Calculated properties

Formula	Symmetry	Theory	Remark	Result
NaCl-type RbH	-	DFT (PBEsol)	-	unit cell volume (8 atoms) 206.5 Å³
CsCl-type InTe	-	r2SCAN meta-GGA	-	unit cell volume 57.44 Å³; number of atoms in the cell 2
cubic NbVW$_{2}$	Fm-3m	rev-vdW-DF2	-	unit cell volume (Z = 4) 249.8 Å³; volume per atom 15.61 Å³
RbKNaSb	F-43m	SCAN+rVV10	-	unit cell volume (16 atoms) 537.4 Å³
β-tin Ge	-	SevenNet-l3i5 (machine-learned potential)	-	unit cell volume (4 atoms) 77.13 Å³
Ti₂MoWAg₆Al₆	Fmmm	DFT (PBEsol)	-	unit cell volume (64 atoms) 1018 Å³
BaTa2S6	C2/m	r2SCAN meta-GGA	-	unit cell volume 487.1 Å³; number of atoms in the cell 18; volume per atom 27.06 Å³
orthorhombic CaSn$_{2}$ZnO$_{4}$	Imm2	vdW-DF-cx	doubtful: it relaxed to a cell whose proportions differ from the given one's by over 8%	unit cell volume (Z = 2) 262.9 Å³
Cu2CdSnTe4	I-42m	MACE-MPA-0 (machine-learned potential)	-	unit cell volume (16 atoms) 499.8 Å³
monoclinic Sc$_{6}$GeTe$_{2}$S$_{3}$	C2	r2SCAN meta-GGA	-	unit cell volume 502.1 Å³; number of formula units Z 2; volume per atom 20.92 Å³
SnSbAsO6	P312	HSE06 hybrid DFT	-	unit cell volume 120.5 Å³; number of formula units Z 1
trigonal Ge$_{3}$SeTe$_{2}$	P-3m1	PET-OMAD-S (machine-learned potential)	-	unit cell volume 145.5 Å³; number of formula units Z 1; volume per atom 24.24 Å³
tetragonal Cs$_{2}$Rb$_{2}$Cd$_{4}$SbAs$_{3}$	I4mm	HSE06 hybrid DFT	-	unit cell volume 781.9 Å³; number of atoms in the cell 24
Ta3Nb5	Im-3m	r2SCAN+SOC	-	unit cell volume 288.7 Å³; number of formula units Z 2; volume per atom 18.04 Å³
trigonal Ni$_{2}$RuGa$_{3}$	P-3m1	DFT (PBEsol)	-	unit cell volume 74.75 Å³; number of atoms in the cell 6
orthorhombic In$_{3}$P$_{2}$Sb	C222	PET-OMAD-S (machine-learned potential)	-	unit cell volume 676.2 Å³; number of formula units Z 4
MgGeP2	I-42d	r2SCAN meta-GGA	-	unit cell volume 351.9 Å³; number of formula units Z 4
monoclinic Bi$_{2}$Sb	C2/m	MACE-MPA-0 (machine-learned potential)	-	unit cell volume (Z = 4) 426.0 Å³
cubic Cs$_{2}$PdF$_{6}$	Fm-3m	DFT (PBEsol)	-	unit cell volume (Z = 4) 714.8 Å³
α-Sn	Fd-3m	DFT-LDA	-	unit cell volume 263.7 Å³; number of atoms in the cell 8; volume per atom 32.96 Å³
La3GdW6O24	P1	r2SCAN meta-GGA	-	unit cell volume 505.6 Å³; number of formula units Z 1
hexagonal ordered W$_{0.5}$Mo$_{0.5}$O$_{2}$	P-6m2	r2SCAN+rVV10	-	unit cell volume 67.92 Å³; number of atoms in the cell 6
orthorhombic SnGeSi	Imm2	GFN1-xTB (tight binding)	-	unit cell volume (12 atoms) 308.9 Å³
HfZrNi2Si4	Pm	PET-OMat-S (machine-learned potential)	-	unit cell volume 114.8 Å³; number of formula units Z 1
FrH2Cl	Pmmn	r2SCAN+rVV10	-	unit cell volume (8 atoms) 196.6 Å³
monoclinic TlAgHgSe$_{3}$	Cm	HSE06 hybrid DFT	-	unit cell volume 352.9 Å³; number of formula units Z 2; volume per atom 29.41 Å³
trigonal CdZn$_{3}$S$_{3}$Se	P3m1	PET-OMAD-S (machine-learned potential)	-	unit cell volume 170.5 Å³; number of formula units Z 1; volume per atom 21.32 Å³
L12 Pt$_{3}$Ga	Pm-3m	DFT-LDA	-	unit cell volume (Z = 1) 57.69 Å³
D1a MoNi$_{4}$	-	DFT (PBE)	-	unit cell volume 116.9 Å³; number of atoms in the cell 10
tetragonal Rb$_{2}$MgCl$_{2}$Br$_{2}$	I4/mmm	r2SCAN meta-GGA	-	unit cell volume 429.1 Å³; number of formula units Z 2; volume per atom 30.65 Å³
zinc-blende CdO	-	r2SCAN meta-GGA	-	unit cell volume 132.2 Å³; number of formula units Z 4; volume per atom 16.52 Å³
monoclinic NiFe$_{2}$Se$_{4}$	C2/m	PET-OMat-S (machine-learned potential)	-	unit cell volume (Z = 2) 232.3 Å³